Computed values

Ag2MnPuO6 [R-3]; r²SCAN; nearest-neighbour Mn–O distance 1.90 Å; nearest-neighbour Pu–O distance 2.09 Å; nearest-neighbour Ag–O distance 2.30 Å
AlAsS₄ [I-4, tetragonal]; r²SCAN+rVV10; nearest-neighbour As–S distance 2.18 Å; nearest-neighbour Al–S distance 2.26 Å
Ca₂Ir₄Ga₃Al [P-4m2, tetragonal]; r²SCAN; nearest-neighbour Ir–Ga distance 2.48 Å; nearest-neighbour Ir–Al distance 2.49 Å; nearest-neighbour Ca–Ga distance 3.18 Å
groatite (NaCaMn₂(HPO₄)₂(PO₄)); r²SCAN+U; nearest-neighbour H–O distance 1.03 Å; nearest-neighbour P–O distance 1.52 Å; nearest-neighbour Mn–O distance 2.16 Å; nearest-neighbour Ca–O distance 2.34 Å; nearest-neighbour Na–O distance 2.35 Å